First-principles data

r²SCAN, quasi-harmonic to first order, at constant pressure, with the electrons' part, if any run on Cu4Zn in I4/m finished: heat capacity at constant pressure at 300 K by r2SCAN = 123.0 J/(mol K)
PBEsol+DMFT run on Ba2CuO4 in I4/mmm, (001) surface, 6.4 Å film finished: electronic heat capacity coefficient γ = 2.394 mJ/(mol K²)
PBEsol+DMFT run on HfNbO4 in I-4m2, under an applied pressure of 4 GPa finished: electronic heat capacity coefficient γ = 31.788 mJ/(mol K²)
DFT (r2SCAN) run on BaSr2AlO4F in I4/mcm finished: vibrational entropy (50 K) = 15.3 J/(mol K), vibrational entropy (100 K) = 60.3 J/(mol K), vibrational entropy (200 K) = 148.5 J/(mol K), vibrational entropy (298 K) = 216.9 J/(mol K), vibrational entropy (600 K) = 357.3 J/(mol K), vibrational entropy (1000 K) = 468.0 J/(mol K)
DFT (r2SCAN) run on Ru2TaGe in I4/mmm finished: energy above hull = 77 meV/atom, cohesive energy = 6.46 eV/atom, states at Fermi level = 0.42 per eV per atom, unenhanced Sommerfeld coefficient = 4.00 mJ/(mol K²), density = 12.85 g/cm³, formation energy with spin-orbit coupling = -0.358 eV/atom
PBEsol+DMFT run on Ir2Rh (001) in I4/mmm, 11.4 Å slab finished: electronic heat capacity coefficient γ = 8.025 mJ/(mol K²)
PBEsol+DMFT run on Ir2Co2RhAl5 in C2/m finished: electronic heat capacity coefficient γ = 14.04 mJ/(mol K²)
r²SCAN, quasi-harmonic to first order, at constant pressure, with the electrons' part, if any run on Gd3YO6 in Ia-3 finished: heat capacity at constant pressure at 300 K by r2SCAN = 209 J/(mol K)
r²SCAN+rVV10, harmonic run on weberite-type Ca2Sb2O7 finished: ratio of the lowest phonon gap's upper edge to its lower (1 if there is no gap) by r2SCAN = 1.03, zero-point energy by r2SCAN = 68.8 meV per atom, vibrational entropy at 298 K by r2SCAN = 207 J/(mol K)
DFT (r2SCAN) run on Ca4Pd3Ag in P4/mmm finished: energy above hull = 24 meV/atom, cohesive energy = 3.51 eV/atom, states at Fermi level = 0.28 per eV per atom, unenhanced Sommerfeld coefficient = 5.28 mJ/(mol K²), density = 5.46 g/cm³
DFT (r2SCAN) run on KV5Se8 in Cm finished: isochoric heat capacity (50 K) = 104 J/(mol K), isochoric heat capacity (100 K) = 225 J/(mol K), isochoric heat capacity (200 K) = 308 J/(mol K), isochoric heat capacity (298 K) = 329 J/(mol K), isochoric heat capacity (600 K) = 344 J/(mol K), isochoric heat capacity (1000 K) = 347 J/(mol K)
DFT (r2SCAN) run on Mg2Al3Ge in R-3m finished: energy above hull = 192 meV/atom, cohesive energy = 3.00 eV/atom, states at Fermi level = 0.41 per eV per atom, unenhanced Sommerfeld coefficient = 5.82 mJ/(mol K²), density = 3.06 g/cm³
PET-OMAD-S (machine-learned potential) run on InAlO2 in P63/mmc finished: lowest optical phonon at the zone centre (negative if imaginary) = 45.25 cm⁻¹, mean linear thermal expansion coefficient at 300 K = 7.679 10⁻⁶/K, thermal expansion coefficient across the c axis at 300 K = 6.878 10⁻⁶/K, thermal expansion coefficient along the c axis at 300 K = 9.283 10⁻⁶/K, mean Grüneisen parameter at 300 K = 1.369, heat capacity at constant pressure at 300 K = 76.88 J/(mol K)
DFT (r2SCAN) run on BaAl2 in P4/nmm finished: energy above hull = 5 meV/atom, cohesive energy = 3.36 eV/atom, states at Fermi level = 0.25 per eV per atom, unenhanced Sommerfeld coefficient = 1.74 mJ/(mol K²), density = 3.61 g/cm³
DFT (r2SCAN) run on CrCoIr2 in Pmm2 finished: energy above hull = 113 meV/atom, cohesive energy = 5.69 eV/atom, states at Fermi level = 0.73 per eV per atom, unenhanced Sommerfeld coefficient = 6.92 mJ/(mol K²), density = 15.82 g/cm³, formation energy with spin-orbit coupling = -0.078 eV/atom
DFT (r2SCAN) run on HfTi3Zn4 in P4/mmm finished: energy above hull = 31 meV/atom, cohesive energy = 3.52 eV/atom, states at Fermi level = 0.22 per eV per atom, unenhanced Sommerfeld coefficient = 4.08 mJ/(mol K²), density = 7.66 g/cm³, formation energy with spin-orbit coupling = -0.228 eV/atom
DFT (r2SCAN) run on Ti2Ni3Cu3 in R32 finished: energy above hull = 34 meV/atom, cohesive energy = 4.63 eV/atom, states at Fermi level = 0.47 per eV per atom, unenhanced Sommerfeld coefficient = 8.88 mJ/(mol K²), density = 7.88 g/cm³
DFT (r2SCAN) run on Bi6SbO12 in R-3 finished: energy above hull = 56 meV/atom, cohesive energy = 3.93 eV/atom, states at Fermi level = 0.49 per eV per atom, unenhanced Sommerfeld coefficient = 22.0 mJ/(mol K²), density = 8.98 g/cm³, formation energy with spin-orbit coupling = -1.132 eV/atom
PET-OMAD-S (machine-learned potential) run on defect chalcopyrite ZnAl2Se4 finished: mean linear thermal expansion coefficient at 300 K = 9.085 10⁻⁶/K, mean Grüneisen parameter at 300 K = 0.697, heat capacity at constant pressure at 300 K = 160.72 J/(mol K), entropy at 298.15 K = 231.49 J/(mol K)
PBEsol+DMFT run on CoIr3 in Pm-3m, -1.2% biaxial strain in the (001) plane finished: electronic heat capacity coefficient γ = 16.752 mJ/(mol K²)
DFT (r2SCAN) run on amorphous Ni59P18Fe17Co6 (remark: a learned potential made the glass) finished: vibrational entropy at 300 K = 3.51 k_B per atom, zero-point energy = 38.8 meV/atom
DFT (r2SCAN) run on YCo6Sn6 in P6/mmm finished: energy above hull = 113 meV/atom, cohesive energy = 4.04 eV/atom, states at Fermi level = 0.60 per eV per atom, unenhanced Sommerfeld coefficient = 18.6 mJ/(mol K²), density = 8.80 g/cm³, formation energy with spin-orbit coupling = -0.034 eV/atom
DFT (r2SCAN) run on NaHg6In in Cmmm finished: energy above hull = 14 meV/atom, cohesive energy = 0.89 eV/atom, states at Fermi level = 0.28 per eV per atom, unenhanced Sommerfeld coefficient = 5.36 mJ/(mol K²), density = 11.03 g/cm³, formation energy with spin-orbit coupling = -0.103 eV/atom
DFT (r2SCAN) run on MgAl in Pmma finished: energy above hull = 36 meV/atom, cohesive energy = 2.63 eV/atom, states at Fermi level = 0.35 per eV per atom, unenhanced Sommerfeld coefficient = 1.64 mJ/(mol K²), density = 2.26 g/cm³
DFT (r2SCAN) run on LaCu5Ga7 in Imm2 finished: energy above hull = 46 meV/atom, cohesive energy = 3.59 eV/atom, states at Fermi level = 0.25 per eV per atom, unenhanced Sommerfeld coefficient = 7.5 mJ/(mol K²), density = 7.90 g/cm³
DFT (r2SCAN) run on ThPt3Si in I4mm finished: energy above hull = 0.0 meV/atom, cohesive energy = 6.72 eV/atom, states at Fermi level = 0.36 per eV per atom, unenhanced Sommerfeld coefficient = 4.20 mJ/(mol K²), density = 15.29 g/cm³, formation energy with spin-orbit coupling = -1.177 eV/atom
r²SCAN, harmonic run on NiHf6N4 in Cmcm finished: vibrational entropy at 298 K by r2SCAN = 286 J/(mol K), highest phonon at Γ without the LO shift by r2SCAN = 523 cm⁻¹, most imaginary phonon (negative, or 0 if there is none) by r2SCAN = 0 cm⁻¹, lowest optical phonon at Γ (negative if imaginary) by r2SCAN = 52 cm⁻¹, mean phonon frequency by r2SCAN = 268 cm⁻¹, zero-point energy by r2SCAN = 49.9 meV per atom
DFT (r2SCAN) run on RhO in P42/mmc finished: energy above hull = 71 meV/atom, cohesive energy = 4.81 eV/atom, states at Fermi level = 0.60 per eV per atom, unenhanced Sommerfeld coefficient = 2.82 mJ/(mol K²), density = 8.71 g/cm³
r²SCAN+rVV10 run on Mo2TeSe3 in P3m1 finished: isochoric heat capacity (50 K) = 33.0 J/(mol K), isochoric heat capacity (100 K) = 84.0 J/(mol K), isochoric heat capacity (200 K) = 126.0 J/(mol K), isochoric heat capacity (298 K) = 138.0 J/(mol K), isochoric heat capacity (600 K) = 146.4 J/(mol K), isochoric heat capacity (1000 K) = 148.8 J/(mol K)
DFT (r2SCAN) run on Mn3Pt5 in Cmmm finished: energy above hull = 0.0 meV/atom, cohesive energy = 5.40 eV/atom, states at Fermi level = 0.43 per eV per atom, unenhanced Sommerfeld coefficient = 8.16 mJ/(mol K²), density = 15.94 g/cm³, formation energy with spin-orbit coupling = -0.618 eV/atom
PET-OMAD-S (machine-learned potential) run on ScAuO2 in R-3m finished: lowest optical phonon at the zone centre (negative if imaginary) = 103.9 cm⁻¹, mean linear thermal expansion coefficient at 300 K = 6.359 10⁻⁶/K, thermal expansion coefficient across the c axis at 300 K = 9.403 10⁻⁶/K, thermal expansion coefficient along the c axis at 300 K = 0.269 10⁻⁶/K, mean Grüneisen parameter at 300 K = 1.083, heat capacity at constant pressure at 300 K = 80.84 J/(mol K)
r²SCAN+U run on Li5Cu3Ni2O10 in P-1 finished: energy above hull = 51 meV/atom, states at Fermi level = 0.28 per eV per atom, unenhanced Sommerfeld coefficient = 13.0 mJ/(mol K²), density = 4.97 g/cm³